Simulation summary

Within rev-vdW-DF2, Pb2SiGe2C in P3m1 is found to have an electronic density of states near the Fermi level (within about 0.4 eV) of 0.185 states/eV per atom.

Within r²SCAN+rVV10, monolayer GaS on Td-MoTe2 is found to have an unrelaxed work of adhesion of 0.256 J/m^2, an interlayer spacing at the contact of 3.268 Å, a WF of the contact of 4.803 eV and a VL shift on addition of the two-dimensional layer of -0.047 eV.

Within EAM (force field), L12 Au3Cu (+2.4% [110]/[001] shear strain) is found to have a lowest zone-center optical phonon frequency (negative if imaginary) of 81.82 cm⁻¹.

Within r2SCAN, nickel tin bismuth antimonide (NiSnBiSb) in Pm (remark: doubtful: it includes the strain energy of another functional's geometry) is found to have a ΔHf of 0.2 eV atom⁻¹.